Q: What does PBEsol, harmonic give for Nb2AlC MAX phase (element: Nb)?
A: The ω_upper/ω_lower for the first phonon band gap (PBEsol, 1 if none) is 1.13, the PBEsol zero-point energy is 60.3 meV per atom, the PBEsol vibrational entropy S_vib at 298 K is 82.4 J/(mol K), the harmonic lattice specific heat at 298 K computed with the PBEsol functional is 79.6 J/(mol K), the PBEsol niobium phonon band center is 217 cm-1 and the Nb RMS thermal displacement per Cartesian direction at 298 K from PBEsol is 0.052 Å.
In experiments on it, the heat capacity is 86 J/(mol K) (ceramic, 298 K).

Task: estimate the r2SCAN, quasi-harmonic to first order, at constant pressure result for matlockite-type strontium chlorofluoride (SrClF).
Answer: CP (r²SCAN, T = 300 K) 72.0 J/(mol K)

Q: What does PET-OMAD-S (machine-learned potential) give for hexagonal RuCu intermetallic (P-6m2)?
A: The frequency of the lowest Γ-point optical mode (negative values denote imaginary frequencies) is 132.2 cm-1, the coefficient of linear expansion at 300 K averaged over the three principal axes is 8.872 ppm/°C, the linear thermal expansion coefficient perpendicular to the c axis at 300 K is 5.850 ppm/°C, the linear thermal expansion coefficient parallel to the c axis at 300 K is 14.92 ppm/°C, the mode-averaged Grüneisen parameter at T = 300 K is 1.927 and the isobaric heat capacity at 300 K is 48.04 J/(mol K).

Q: What does PBEsol, quasi-harmonic to first order, at constant pressure give for orthorhombic calcium platinum oxide CaPt3O6 (Cmmm)?
A: The heat capacity at constant pressure at 300 K by PBEsol is 188 J/(mol K).

Q: What does PBEsol, harmonic give for hexagonal lutetium rhodium germanide Lu2Rh3Ge (P63/mmc)?
A: The ω_upper/ω_lower for the first phonon band gap (PBEsol, 1 if none) is 1, the PBEsol zero-point energy is 25.4 meV per atom and the PBEsol vibrational entropy S_vib at 298 K is 229.2 J/(mol K).

Q: What does PET-OMAD-S (machine-learned potential) give for InAlN2 (R-3m)?
A: The frequency of the lowest Γ-point optical mode (negative values denote imaginary frequencies) is 189.9 cm-1, the coefficient of linear expansion at 300 K averaged over the three principal axes is 12.22 ppm/°C, the linear thermal expansion coefficient perpendicular to the c axis at 300 K is 11.07 ppm/°C, the linear thermal expansion coefficient parallel to the c axis at 300 K is 14.51 ppm/°C, the mode-averaged Grüneisen parameter at T = 300 K is 2.344 and the isobaric heat capacity at 300 K is 79.28 J/(mol K).

Q: What does PET-OMAD-S (machine-learned potential) give for cubic scandium nitride (ScN) (at 1.5 GPa)?
A: The coefficient of linear expansion at 300 K averaged over the three principal axes is 7.971 ppm/°C, the mode-averaged Grüneisen parameter at T = 300 K is 1.691, the isobaric heat capacity at 300 K is 37.64 J/(mol K) and the entropy S at T = 298.15 K is 29.20 J/(mol K).
As measured, ScN (Fm-3m) at ambient pressure has a heat capacity of 37.1 J/(mol K) (298.15 K) and a standard entropy of 30 J/(mol K). As measured, ScN (face-centred cubic, Fm-3m) at ambient pressure has a linear thermal expansion coefficient of 8.4 10⁻⁶/K (293 to 1343 K).

Task: estimate the PBEsol, harmonic result for cubic lithium palladium hydride Li2PdH6 (Fm-3m).
Answer: ω_upper/ω_lower for the first phonon band gap (PBEsol, 1 if none) 1.45, PBEsol zero-point energy 140.7 meV per atom, PBEsol vibrational entropy S_vib at 298 K 123.3 J/(mol K) and harmonic lattice specific heat at 298 K computed with the PBEsol functional 118.8 J/(mol K)